Crystal  Space group  Functional  Result
Al₂Ra₃Si₂  No. 71  r²SCAN  unit-cell volume (14 atoms) 473.1 Å³
Bi2RuFeO6  Cm  GGA-PBEsol  unit-cell volume (20 atoms) 252.3 Å³; volume per atom 12.62 Å³
Al₂ThGe₂  No. 164  r²SCAN  unit-cell volume 108.9 Å³; number of formula units Z 1
MoTaS₂Te₂  No. 187  PBE+D3(BJ)  unit-cell volume (Z = 1) 126.6 Å³